Simulation summary

Within AM05, Ti2NbCN2 (I4mm) (on the lattice of Hf2NbCN2) is found to have a density of states N(E) averaged over approximately E$_{F}$ ± 0.2 eV of 0.377 states/eV per atom.